We ran r2SCAN on tetragonal B2Co2La in I4/mmm and found that its number of 5d electrons per lanthanum atom in filled states is 2.1, its EF-referenced center of mass of the occupied La 5d partial DOS is -2.91 eV, its number of 4f electrons per lanthanum atom in filled states is 0.2, its EF-referenced center of mass of the occupied La 4f partial DOS is -2.02 eV, its number of 3d electrons per cobalt atom in filled states is 7.8 and its EF-referenced center of mass of the occupied Co 3d partial DOS is -2.31 eV. When BaSrPtZn in R3m is calculated with r²SCAN+rVV10, the number of 5p electrons per barium atom in filled states is 6.0, the EF-referenced center of mass of the occupied Ba 5p partial DOS is -14.28 eV, the number of 5d electrons per platinum atom in filled states is 9.5, the EF-referenced center of mass of the occupied Pt 5d partial DOS is -3.17 eV, the number of 3d electrons per zinc atom in filled states is 10 and the EF-referenced center of mass of the occupied Zn 3d partial DOS is -7.53 eV. We ran r2SCAN on cubic MnRh5Se8 in F-43m and found that its number of 3d electrons per manganese atom in filled states is 5.4, its manganese 3d band centre (filled states only, valence band top at zero) is -3.13 eV, its number of 4d electrons per rhodium atom in filled states is 8.0, its rhodium 4d band centre (filled states only, valence band top at zero) is -2.54 eV, its number of 4p electrons per selenium atom in filled states is 4.4 and its selenium 4p band centre (filled states only, valence band top at zero) is -3.76 eV. When tetragonal AcCmV2O8 in I-4m2 is calculated with r2SCAN, the number of 6d electrons per actinium atom in filled states is 1.0, the actinium 6d band centre (filled states only, valence band top at zero) is -2.86 eV, the number of 5f electrons per actinium atom in filled states is 0.4, the actinium 5f band centre (filled states only, valence band top at zero) is -2.18 eV, the Cm 6d PDOS per atom integrated over occupied states is 1.1 and the occupied Cm 6d band center relative to the VBM is -2.88 eV. When monoclinic C18H20N2 in P21/c is calculated with r²SCAN+rVV10, the number of 2p electrons per carbon atom in filled states is 2.9, the carbon 2p band centre (filled states only, valence band top at zero) is -4.38 eV, the number of 1s electrons per hydrogen atom in filled states is 0.7, the hydrogen 1s band centre (filled states only, valence band top at zero) is -5.03 eV, the number of 2p electrons per nitrogen atom in filled states is 3.6 and the nitrogen 2p band centre (filled states only, valence band top at zero) is -2.57 eV. When tetragonal P2SnZr5 in I4/mcm is calculated with r2SCAN, the number of 4d electrons per zirconium atom in filled states is 3.2, the EF-referenced center of mass of the occupied Zr 4d partial DOS is -1.82 eV, the number of 5s electrons per tin atom in filled states is 1.3, the EF-referenced center of mass of the occupied Sn 5s partial DOS is -7.94 eV, the number of 5p electrons per tin atom in filled states is 3.1 and the EF-referenced center of mass of the occupied Sn 5p partial DOS is -2.47 eV. When orthorhombic Ag2F7NiSc in Imm2 is calculated with r²SCAN+U, the number of 4d electrons per silver atom in filled states is 10, the silver 4d band centre (filled states only, valence band top at zero) is -0.89 eV, the number of 3d electrons per nickel atom in filled states is 8.1, the nickel 3d band centre (filled states only, valence band top at zero) is -2.33 eV, the number of 3d electrons per scandium atom in filled states is 1.0 and the scandium 3d band centre (filled states only, valence band top at zero) is -4.84 eV. When orthorhombic AuPt2Sc5 in Pbam is calculated with r2SCAN, the number of 3d electrons per scandium atom in filled states is 1.8, the EF-referenced center of mass of the occupied Sc 3d partial DOS is -2.07 eV, the number of 5d electrons per platinum atom in filled states is 9.0, the EF-referenced center of mass of the occupied Pt 5d partial DOS is -3.65 eV, the number of 5d electrons per gold atom in filled states is 9.5 and the EF-referenced center of mass of the occupied Au 5d partial DOS is -5.81 eV. We ran r2SCAN on tetragonal Ni12Y in I4/mmm and found that its number of 4d electrons per yttrium atom in filled states is 2.3, its EF-referenced center of mass of the occupied Y 4d partial DOS is -3.08 eV, its number of 3d electrons per nickel atom in filled states is 8.8 and its EF-referenced center of mass of the occupied Ni 3d partial DOS is -2.25 eV. When tetragonal CoFeTi2 in P4/mmm is calculated with r2SCAN, the number of 3d electrons per titanium atom in filled states is 2.9, the EF-referenced center of mass of the occupied Ti 3d partial DOS is -2.23 eV, the number of 3d electrons per iron atom in filled states is 6.9, the EF-referenced center of mass of the occupied Fe 3d partial DOS is -1.94 eV, the number of 3d electrons per cobalt atom in filled states is 7.8 and the EF-referenced center of mass of the occupied Co 3d partial DOS is -2.58 eV. We ran r2SCAN on tetragonal GdSiTa in P4/nmm and found that its number of 3p electrons per silicon atom in filled states is 3.0 and its EF-referenced center of mass of the occupied Si 3p partial DOS is -2.53 eV. We ran r2SCAN on monoclinic Ga2O9Y4 in P21/c and found that its number of 2p electrons per oxygen atom in filled states is 5.0 and its oxygen 2p band centre (filled states only, valence band top at zero) is -1.65 eV. When cubic Nd4O19Os6 in I23 is calculated with r2SCAN, the number of 5d electrons per neodymium atom in filled states is 1.1, the neodymium 5d band centre (filled states only, valence band top at zero) is -4.94 eV, the number of 5d electrons per osmium atom in filled states is 5.5, the osmium 5d band centre (filled states only, valence band top at zero) is -4.92 eV, the number of 2p electrons per oxygen atom in filled states is 4.9 and the oxygen 2p band centre (filled states only, valence band top at zero) is -4.99 eV. We ran r²SCAN+rVV10 on C3H8AgN5O2 in P21 and found that its number of 2p electrons per nitrogen atom in filled states is 3.9, its nitrogen 2p band centre (filled states only, valence band top at zero) is -5.42 eV, its number of 1s electrons per hydrogen atom in filled states is 0.5 and its hydrogen 1s band centre (filled states only, valence band top at zero) is -7.47 eV. We ran r2SCAN on monoclinic AgCa8Pt2 in Cm and found that its number of 5d electrons per platinum atom in filled states is 9.5, its EF-referenced center of mass of the occupied Pt 5d partial DOS is -3.17 eV, its number of 4d electrons per silver atom in filled states is 9.9 and its EF-referenced center of mass of the occupied Ag 4d partial DOS is -4.86 eV. When tetragonal Ge3La2Rh4Sb in P-4m2 is calculated with r2SCAN, the number of 5p electrons per antimony atom in filled states is 3.1 and the EF-referenced center of mass of the occupied Sb 5p partial DOS is -4.01 eV. When tetragonal Cr4LaN4 in I4/m is calculated with r2SCAN, the number of 5d electrons per lanthanum atom in filled states is 1.6, the EF-referenced center of mass of the occupied La 5d partial DOS is -4.04 eV, the number of 4f electrons per lanthanum atom in filled states is 0.3, the EF-referenced center of mass of the occupied La 4f partial DOS is -2.83 eV, the number of 3d electrons per chromium atom in filled states is 4.6 and the EF-referenced center of mass of the occupied Cr 3d partial DOS is -2.73 eV. We ran r²SCAN+U+rVV10 on monoclinic Cl6Cu2LiPb in C2 and found that its number of 6s electrons per lead atom in filled states is 2.0, its lead 6s band centre (filled states only, valence band top at zero) is -6.76 eV, its number of 6p electrons per lead atom in filled states is 1.2, its number of 3d electrons per copper atom in filled states is 9.6, its copper 3d band centre (filled states only, valence band top at zero) is -2.54 eV and its number of 3p electrons per chlorine atom in filled states is 5.6. We ran r2SCAN on Ca2Rh4Sn3Sb in P-4m2 and found that its number of 5s electrons per antimony atom in filled states is 1.6, its EF-referenced center of mass of the occupied Sb 5s partial DOS is -10.23 eV, its number of 5p electrons per antimony atom in filled states is 3.5 and its EF-referenced center of mass of the occupied Sb 5p partial DOS is -3.87 eV. When LaYTe3 in Pnma is calculated with r²SCAN+rVV10, the number of 5p electrons per tellurium atom in filled states is 4.5 and the tellurium 5p band centre (filled states only, valence band top at zero) is -2.32 eV. When monoclinic C2H4N8O2Zn in C2/c is calculated with r²SCAN+rVV10, the number of 2p electrons per nitrogen atom in filled states is 3.4, the nitrogen 2p band centre (filled states only, valence band top at zero) is -3.71 eV, the number of 1s electrons per hydrogen atom in filled states is 0.4 and the hydrogen 1s band centre (filled states only, valence band top at zero) is -6.64 eV. When LiZnGaF6 in P42nm is calculated with r2SCAN, the number of 3d electrons per zinc atom in filled states is 10, the zinc 3d band centre (filled states only, valence band top at zero) is -2.43 eV, the number of 4s electrons per gallium atom in filled states is 0.4, the gallium 4s band centre (filled states only, valence band top at zero) is -5.70 eV, the number of 4p electrons per gallium atom in filled states is 0.5 and the gallium 4p band centre (filled states only, valence band top at zero) is -3.66 eV. We ran r²SCAN+rVV10 on trigonal BiSbSn in P3m1 and found that its number of 5s electrons per tin atom in filled states is 1.6, its EF-referenced center of mass of the occupied Sn 5s partial DOS is -6.99 eV, its number of 5p electrons per tin atom in filled states is 2.4, its EF-referenced center of mass of the occupied Sn 5p partial DOS is -3.22 eV, its number of 6s electrons per bismuth atom in filled states is 1.8 and its EF-referenced center of mass of the occupied Bi 6s partial DOS is -10.95 eV. When LaUTiO6 in P-31c is calculated with r²SCAN+U, the number of 5d electrons per lanthanum atom in filled states is 1.0, the lanthanum 5d band centre (filled states only, valence band top at zero) is -3.82 eV, the number of 4f electrons per lanthanum atom in filled states is 0.2, the lanthanum 4f band centre (filled states only, valence band top at zero) is -2.84 eV, the number of 6d electrons per uranium atom in filled states is 1.5 and the uranium 6d band centre (filled states only, valence band top at zero) is -4.33 eV. We ran r²SCAN+rVV10 on rhombohedral Na3Te8ThY3 in R-3m and found that its number of 5p electrons per tellurium atom in filled states is 4.7 and its tellurium 5p band centre (filled states only, valence band top at zero) is -1.67 eV. We ran r2SCAN on cubic LaO12Ta4 in Im-3m and found that its number of 5d electrons per lanthanum atom in filled states is 1.0, its EF-referenced center of mass of the occupied La 5d partial DOS is -2.97 eV, its number of 4f electrons per lanthanum atom in filled states is 0.2, its EF-referenced center of mass of the occupied La 4f partial DOS is -1.76 eV, its number of 5d electrons per tantalum atom in filled states is 2.2 and its EF-referenced center of mass of the occupied Ta 5d partial DOS is -3.80 eV. When monoclinic CdF6Rb2Tl2 in C2/m is calculated with r2SCAN, the number of 4d electrons per cadmium atom in filled states is 9.9, the cadmium 4d band centre (filled states only, valence band top at zero) is -5.65 eV, the number of 2p electrons per fluorine atom in filled states is 5.7 and the fluorine 2p band centre (filled states only, valence band top at zero) is -2.15 eV. We ran r2SCAN on orthorhombic CSb2Ti4 in Pbam and found that its number of 3d electrons per titanium atom in filled states is 3.0, its EF-referenced center of mass of the occupied Ti 3d partial DOS is -2.00 eV, its number of 2p electrons per carbon atom in filled states is 3.4, its EF-referenced center of mass of the occupied C 2p partial DOS is -3.69 eV, its number of 5s electrons per antimony atom in filled states is 1.6 and its EF-referenced center of mass of the occupied Sb 5s partial DOS is -10.27 eV. When monoclinic BaFe4O7Y in C2 is calculated with r²SCAN+U, the number of 5p electrons per barium atom in filled states is 5.9, the barium 5p band centre (filled states only, valence band top at zero) is -12.85 eV, the number of 4d electrons per yttrium atom in filled states is 1.2, the yttrium 4d band centre (filled states only, valence band top at zero) is -4.42 eV, the number of 3d electrons per iron atom in filled states is 6.1 and the iron 3d band centre (filled states only, valence band top at zero) is -4.64 eV. When orthorhombic InLa2Sn in Imma is calculated with r2SCAN, the number of 5p electrons per indium atom in filled states is 1.9, the EF-referenced center of mass of the occupied In 5p partial DOS is -1.74 eV, the number of 5s electrons per tin atom in filled states is 1.3, the EF-referenced center of mass of the occupied Sn 5s partial DOS is -7.24 eV, the number of 5p electrons per tin atom in filled states is 2.7 and the EF-referenced center of mass of the occupied Sn 5p partial DOS is -1.94 eV. We ran r2SCAN on monoclinic Al4Ba6O15Sc2 in P2/c and found that its number of 5p electrons per barium atom in filled states is 5.9, its barium 5p band centre (filled states only, valence band top at zero) is -10.39 eV, its number of 3d electrons per scandium atom in filled states is 1.2, its scandium 3d band centre (filled states only, valence band top at zero) is -2.33 eV, its number of 3p electrons per aluminum atom in filled states is 0.8 and its aluminum 3p band centre (filled states only, valence band top at zero) is -2.66 eV. We ran r2SCAN on cubic MgNNi3 in Pm-3m and found that its number of 3d electrons per nickel atom in filled states is 8.9, its EF-referenced center of mass of the occupied Ni 3d partial DOS is -1.93 eV, its number of 2p electrons per nitrogen atom in filled states is 4.4 and its EF-referenced center of mass of the occupied N 2p partial DOS is -6.75 eV.